Simulation summary

We ran hybrid DFT (HSE06) on a Zr substitutional on La in melt-quenched amorphous La20Al20O60 (mean value for the sites sampled) (remark: this method missed its lab check; a learned potential made the glass; only 1 of 6 sites gave a value) and found that its vertical transition level (0 → -1) relative to the valence band maximum is 5.49 eV and its E_CBM − ε_vert(0→-1) is -0.12 eV.

When tetragonal La2RhZn3Ga4 [P-4m2] is calculated with DFT (r2SCAN), the interband ε2 at 3 eV is 12 and the interband ε2 at 5 eV is 8.6.

We ran DFT (r2SCAN) on monoclinic La3Si2O8Cl [C2/c] and found that its me* (DOS) is 40 m_0, its conduction band effective density of states Nc at 300 K is 6.4e+21 cm⁻³, its CB1–CB2 separation is 0.00 eV, its mh* is 4.7 m_0, its mdh* is 7.5 m_0 and its effective density of states for holes at T = 300 K is 5.2e+20 cm⁻³.

We ran DFT (r2SCAN) on Ca2TaIr4Si3 [P-4m2] and found that its bulk modulus K is 161 GPa.

We ran DFT (PBEsol) on trigonal Hf2MoSiC4 [P3m1] (+2.25% strain along [1-100], no Poisson relaxation) (remark: without LO-TO splitting) and found that its highest phonon wavenumber at q = 0 (without LO–TO splitting) is 750 1/cm.

When orthorhombic silver(I) dicyanamide [Pnma] is calculated with r²SCAN+rVV10, the electron effective mass along the a axis is 0.38 m_0, the me*[010] is 0.82 m_0 and the conduction-band effective mass along c is 20 m_0.

When monoclinic Rb2YNpSe4 [P2/m] is calculated with r²SCAN+rVV10, the ΔE_hull is 3 meV atom⁻¹, the E_coh is 4.63 eV atom⁻¹, the mass density is 5.42 g/cm^3 and the formation enthalpy with spin-orbit coupling is -1.868 eV atom⁻¹.

When monoclinic C2H8N2 [P21/c] is calculated with r²SCAN+rVV10, the minimum hydrogen–nitrogen bond distance d_min is 1.02 Å and the minimum carbon–hydrogen bond distance d_min is 1.10 Å.

We ran BEEF-vdW on the (10-10) surface of Ni7Cu2 [P-62m] (5.9 Å film) and found that its work function is 5.16 eV.

When Hf3TiIr12 [P4/mmm] is calculated with DFT (r2SCAN), the n(Hf 5d) per atom summed over filled states is 3.1, the occupied Hf 5d band centre relative to EF is -3.33 eV, the n(Ti 3d) per atom summed over filled states is 2.8, the occupied Ti 3d band centre relative to EF is -2.52 eV, the n(Ir 5d) per atom summed over filled states is 7.9 and the occupied Ir 5d band centre relative to EF is -3.11 eV.

When orthorhombic Rb2NaCuBr5 [Cmc21] is calculated with r²SCAN+U+rVV10, the n(Rb 4p) per atom summed over filled states is 6.0, the occupied Rb 4p band center relative to the valence band maximum is -8.99 eV, the n(Cu 3d) per atom summed over filled states is 9.5, the occupied Cu 3d band center relative to the valence band maximum is -3.57 eV, the n(Br 4p) per atom summed over filled states is 5.6 and the occupied Br 4p band center relative to the valence band maximum is -1.19 eV.

When Ag2ScGaSe4 [I-4] is calculated with PET-MAD-S 1.6 (machine-learned potential), the bulk modulus K is 52 GPa.

We ran hybrid DFT (HSE06) on Ba3Tm2ReO9 [P-3m1] (remark: 4f levels left out) and found that its calculated bandgap is 1.17 eV.

When cubic IrPtSi [F-43m] is calculated with DFT (r2SCAN), the calculated band gap with SOC is 0.00 eV.

We ran r²SCAN+rVV10 on rhombohedral Bi4Se3(0001) deposited on tetragonal MgF2(100) (remark: this method failed a lab check: work of separation) and found that its interface separation energy is 0.19 J/m².

When tetragonal VRh5Al4 [P4/mmm] is calculated with DFT (r2SCAN), the rigidity modulus is 102 GPa, the Young's modulus is 263 GPa, the ν is 0.29, the mass density is 8.39 g/cm^3, the bulk modulus B is 213 GPa and the A^U is 0.93.